DFT results

compound	symmetry	functional	remark	result
WMnNi₆	P4/mmm, tetragonal	r²SCAN	-	logarithmic volume derivative of the magnetic moment 0.46; modulus of hydrostatic compression 220 GPa
BaSrGa₃	Cmcm, orthorhombic	r²SCAN	-	magnetization M 0.00 μ_B/atom
Ta₃Rh₄Pd	Pmma, orthorhombic	r²SCAN	-	colour parameter L* 81; CIELAB red-green coordinate a* 0.00; colour coordinate b* 1; chroma (C*_ab) 1
Th₂AuSi₃	P6̄m2, hexagonal	r²SCAN	-	Th quadrupolar asymmetry parameter η_Q 0.00
ZrSi₂(010) on a SrMnO₃(100) substrate	-	r2SCAN+rVV10 with HSE06 band edges	this method failed a lab check: a barrier's change between two metals on one substrate	φ_Bn -0.0157 eV; φ_Bp 1.97 eV
Zr₃IrPt₂Al₃	P6̄2m, hexagonal	r²SCAN	-	DOS at the Fermi level (SOC included) 0.52 per eV per atom; cohesion energy calculated with SO coupling 6.03 eV/atom
V₆Ga₂H	I4/mmm, tetragonal	r²SCAN	-	magnetization M 0.00 μ_B/atom
CaNi4Zn	P-6m2	r²SCAN	-	elastic modulus c11 188 GPa; elastic modulus c12 74.3 GPa; elastic modulus c13 90.8 GPa; elastic modulus c33 260 GPa; elastic modulus c44 65.7 GPa
ZnSiAsP	I2₁2₁2₁, orthorhombic	r2SCAN+rVV10	-	ρ 4.14 g/cm³; formation energy with respect to competing phases 8 meV per atom; E_coh 3.60 eV/atom
WCrGe	I4/mmm, tetragonal	r²SCAN	-	largest atomic magnetic moment 1.28 μ_B; magnetization 0.00 T; absolute spin polarisation at the Fermi level 0.00 %; energetic preference for ferromagnetism over the lowest-lying alternative ordering -47 meV per magnetic atom
Al₀.₅₂Ta₀.₁₈Ti₀.₁₇Si₀.₁₃O₁.₈₃ glass	-	r2SCAN+rVV10	a learned potential made the glass	minimum thermal conductivity at 300 K (Cahill-Pohl model) 1.2 W/mK; high-temperature amorphous limit of thermal conductivity (Cahill–Pohl) 1.4 W/mK; longitudinal wave velocity 6.17 km s⁻¹; shear wave velocity 3.33 km s⁻¹
amorphous Al51Si20Y15La14 oxide	-	r2SCAN+rVV10	a learned potential made the glass	vibrational specific heat (harmonic, T = 500 K) 0.705 kJ/(kg K); vibrational specific heat (harmonic, T = 600 K) 0.739 kJ/(kg K)
TaMn₄Al	F4̄3m, cubic	r²SCAN	-	formation enthalpy -0.08 eV/atom
L21 CuAuZn₂	-	r²SCAN	-	imaginary dielectric function ε_2 (interband only) at 3 eV 12; imaginary dielectric function ε_2 (interband only) at 5 eV 3.8
In₃Se₄	R3̄m, rhombohedral	vdW-DF3-opt2	-	interlayer sliding barrier 2.03 meV/Å^2; interlayer slip barrier (harder-to-shear interface if there are two) 2.03 meV/Å^2
C₁₄H₈Cl₂N₂O₂	P2₁/c, monoclinic	r2SCAN+rVV10 shifted to the HSE06 gap	-	lowest photon energy with direct absorption coefficient α_dir ≥ 1 μm⁻¹ 3.59 eV; calculated E_onset − E_g 0.42 eV; lowest photon energy with direct absorption coefficient α_dir ≥ 10 μm⁻¹ 3.64 eV; direct contribution to the absorption coefficient at 589 nm 0.00 per μm; η_max of an ideal 0.5 μm thick solar cell (direct transitions only) 1.2 %